[r2SCAN meta-GGA] tetragonal intermetallic Mn6FeIr (#123): ρλ along the worst axis = 20.5 ×10⁻¹⁶ Ω m², degree of spin polarization of the current = -29 %
[r2SCAN+U] double perovskite ReMnCa2O6: ρλ along the worst axis = 793 ×10⁻¹⁶ Ω m², degree of spin polarization of the current = -100 %
[r2SCAN meta-GGA] hexagonal ZnLaAsN (#186): ρλ along the worst axis = 22.6 ×10⁻¹⁶ Ω m², degree of spin polarization of the current = -14 %
[r2SCAN meta-GGA] orthorhombic intermetallic SrFe2In3 (#63): ρλ along the worst axis = 109 ×10⁻¹⁶ Ω m²
[r2SCAN meta-GGA] YMnRuP2 (I-4m2): ρλ along the worst axis = 38.4 ×10⁻¹⁶ Ω m²
[r2SCAN meta-GGA] NiRh2Se4 (C2/m): ρλ along the worst axis = 73.0 ×10⁻¹⁶ Ω m²
[r2SCAN meta-GGA] monoclinic intermetallic FeNi2Ir3 (#12): ρλ along the worst axis = 14.2 ×10⁻¹⁶ Ω m²
[r2SCAN meta-GGA] Nb3Mo2Ir (Cmmm): ρλ along the worst axis = 16.3 ×10⁻¹⁶ Ω m²
[r2SCAN meta-GGA] YSnGe (Cmcm): ρλ along the worst axis = 31.6 ×10⁻¹⁶ Ω m²
[r2SCAN meta-GGA] monoclinic Sc4AsTeSe2 (#10): ρλ along the worst axis = 29.9 ×10⁻¹⁶ Ω m²
[r2SCAN meta-GGA] orthorhombic intermetallic Nb3Rh3Pd2 (#71): ρλ along the worst axis = 21.8 ×10⁻¹⁶ Ω m²
[r2SCAN+rVV10] Ag2TeSe3 (Cc): ρλ along the worst axis = 972 ×10⁻¹⁶ Ω m²
[r2SCAN meta-GGA] hexagonal lanthanum palladium arsenide (LaPdAs) (#194): ρλ along the worst axis = 426 ×10⁻¹⁶ Ω m²
[r2SCAN meta-GGA] trigonal intermetallic Sc3ZrCu8 (#156): ρλ along the worst axis = 17.6 ×10⁻¹⁶ Ω m²
[r2SCAN meta-GGA] BaScMg2 (P4/mmm): ρλ along the worst axis = 23.7 ×10⁻¹⁶ Ω m², degree of spin polarization of the current = -10 %
[r2SCAN meta-GGA] orthorhombic intermetallic Nb5Pt (#65): ρλ along the worst axis = 15.5 ×10⁻¹⁶ Ω m²
[r2SCAN meta-GGA] orthorhombic intermetallic TiRh2Sn2 (#59): ρλ along the worst axis = 105 ×10⁻¹⁶ Ω m², degree of spin polarization of the current = 19 %
[r2SCAN meta-GGA] orthorhombic intermetallic La2RuSn4 (#38): ρλ along the worst axis = 50.6 ×10⁻¹⁶ Ω m²
[r2SCAN meta-GGA] tetragonal trimanganese silicide (#139): ρλ along the worst axis = 24.3 ×10⁻¹⁶ Ω m², degree of spin polarization of the current = -62 %
[r2SCAN meta-GGA] tetragonal intermetallic TaNi2Ru (#139): ρλ along the worst axis = 18.1 ×10⁻¹⁶ Ω m², degree of spin polarization of the current = 7 %
[r2SCAN meta-GGA] tetragonal hafnium tungsten ruthenium boride (Hf2WRu5B2) (#127): ρλ along the worst axis = 50.7 ×10⁻¹⁶ Ω m²
[r2SCAN meta-GGA] TiVRu2 (P4/mmm): ρλ along the worst axis = 9.39 ×10⁻¹⁶ Ω m², degree of spin polarization of the current = 17 %
[r2SCAN meta-GGA] orthorhombic intermetallic BaSr4Pd2 (#46): ρλ along the worst axis = 77.3 ×10⁻¹⁶ Ω m²
[r2SCAN meta-GGA] rhombohedral intermetallic Y3Ir7Ga2 (#166): ρλ along the worst axis = 29.0 ×10⁻¹⁶ Ω m²
[r2SCAN meta-GGA] tetragonal Fe2YGeSi (#107): ρλ along the worst axis = 23.3 ×10⁻¹⁶ Ω m², degree of spin polarization of the current = 80 %
[r2SCAN meta-GGA] Sr2Mg3ZnSn4 (P-4m2): ρλ along the worst axis = 409 ×10⁻¹⁶ Ω m²
[r2SCAN meta-GGA] monoclinic La2Ca3Sb3O14 (#12): ρλ along the worst axis = 608 ×10⁻¹⁶ Ω m², degree of spin polarization of the current = -100 %
[r2SCAN meta-GGA] Au6InAl (C2/m): ρλ along the worst axis = 12.4 ×10⁻¹⁶ Ω m²
[r2SCAN+rVV10] monoclinic In5I5Br (#12): ρλ along the worst axis = 233 ×10⁻¹⁶ Ω m²
[r2SCAN meta-GGA] orthorhombic strontium gallium germanide (Sr2Ga3Ge4) (#64): ρλ along the worst axis = 45.2 ×10⁻¹⁶ Ω m²
[r2SCAN meta-GGA] rhombohedral iron cobalt germanide (Fe4CoGe2) (#166): ρλ along the worst axis = 15.1 ×10⁻¹⁶ Ω m², degree of spin polarization of the current = 77 %
[r2SCAN meta-GGA] rhombohedral intermetallic SrPdPtSn (#160): ρλ along the worst axis = 49.2 ×10⁻¹⁶ Ω m²